First-principles data

| Formula | Symmetry | Functional | Result |
|---|---|---|---|
| Y₄IrGa₁₂ | Im3̄m, #229 | DFT-r2SCAN | elastic stiffness constant C11 172 GPa; elastic stiffness constant C12 50.3 GPa; elastic stiffness constant C44 59.7 GPa |
| Ca₅As₄P₄ | C2/m, #12 | DFT-r2SCAN | elastic stiffness constant C11 98.3 GPa; elastic stiffness constant C12 26.7 GPa; elastic stiffness constant C13 28.0 GPa; elastic stiffness constant C22 103 GPa; elastic stiffness constant C23 26.0 GPa; elastic stiffness constant C33 98.3 GPa |
| LaMgAgGa | F4̄3m, #216 | DFT-r2SCAN | elastic stiffness constant C11 88.0 GPa; elastic stiffness constant C12 47.4 GPa; elastic stiffness constant C44 25.5 GPa |
| Hf₃Rh₄Al₈ | Fm3̄m, #225 | DFT-r2SCAN | elastic stiffness constant C11 274 GPa; elastic stiffness constant C12 110 GPa; elastic stiffness constant C44 113 GPa |